Calculated properties

* SrBiO2Br [Cmcm]: r2SCAN meta-GGA optical dielectric constant calculated with r2SCAN 4.04
* Sr2BiSbO6 [P21/c]: r2SCAN meta-GGA optical dielectric constant calculated with r2SCAN 4.63
* MgB2Se4 [I-4]: r2SCAN meta-GGA optical dielectric constant calculated with r2SCAN 6.26
* Cs3BO3 [P63/m]: r2SCAN meta-GGA optical dielectric constant calculated with r2SCAN 2.93
* Be4IBrF6 [Cm]: r2SCAN meta-GGA optical dielectric constant calculated with r2SCAN 2.23
* Cu3ScS3 [P-31m]: r2SCAN meta-GGA optical dielectric constant calculated with r2SCAN 10.39
* Ba3Sr2CaO6 [Pmm2]: r2SCAN meta-GGA optical dielectric constant calculated with r2SCAN 3.71
* BaSrTi2O6 [Cm]: r2SCAN meta-GGA optical dielectric constant calculated with r2SCAN 5.51 [experiment: Ba0.5Sr0.5TiO3 (alloy, Pm-3m): electronic permittivity 5.37 (298 K, square of refractive index, film deposited at 0% OMR, refractive index squared)]
* ZnP4 [P41212]: r2SCAN meta-GGA optical dielectric constant calculated with r2SCAN 13.10
* Ca3In2N4 [Pnnm]: r2SCAN meta-GGA optical dielectric constant calculated with r2SCAN 6.67
* TlSe-type TlInTe2: r2SCAN meta-GGA optical dielectric constant calculated with r2SCAN 11.22
* cubic BaSnO3 [Pm-3m]: r2SCAN meta-GGA optical dielectric constant calculated with r2SCAN 4.35 [experiment: electronic permittivity 3.3 (cubic perovskite, single crystal)]